We ran GGA-PBEsol on MoAu5 intermetallic in P2/m and found that its volume is 16.9 A^3/atom.

We ran r²SCAN on TbAu3Al7 intermetallic in R-3c and found that its average Bader charge of Tb is 1.60 e, its average Bader charge of Au is -3.68 e and its average Bader charge of Al is 1.35 e.

When C6H8N10S2Zn in P-1 is calculated with r²SCAN+rVV10, the hole effective mass along a direction 11° from [1−11] is 5.6 m_0 and the hole band mass in a direction inclined at 19° to [100] is 26 m_0.

We ran r²SCAN+rVV10 on 2H-MoSe2 (600 K) and found that its κ-weighted median phonon group velocity for transport along the least conductive direction is 1.3 km/s and its median relaxation time of heat-carrying phonons along the lowest-κ direction is 46 ps.

When TiMoZn4 in F-43m is calculated with r²SCAN, the modulus of rigidity is 89.8 GPa, the modulus of elasticity in tension is 225 GPa, the Poisson's ratio (μ) is 0.25, the D_calc is 7.99 g/cm3, the bulk modulus is 152 GPa and the universal anisotropy is 0.00.

We ran r²SCAN on Ba3BiO in Pm-3m and found that its TCR at room temperature is 0.35 % per K, its volume resistivity at 77 K is 8.8 μΩ-cm, its lowest 8 nm nanowire resistivity among the three axes at room temperature is 64 μΩ-cm, its current-weighted carrier mean free path ℓ (300 K) is 5.5 nm, its τ_Drude (300 K) is 10 fs and its carrier thermal conductivity at room temperature according to the Wiedemann–Franz law is 17 W/(m·K).

We ran r²SCAN on ScIrGa5 intermetallic in P4/mmm and found that its real part of the dielectric constant at a wavelength of 633 nm is 0.63 and its imaginary part of the dielectric function at 633 nm is 21.

We ran GGA-PBEsol on Ag substituting for W in WP2 in Cmc21 (12.5% Ag) and found that its near-Fermi-level density of states (DOS, window half-width ≈ 0.4 eV) is 0.270 states/eV per atom.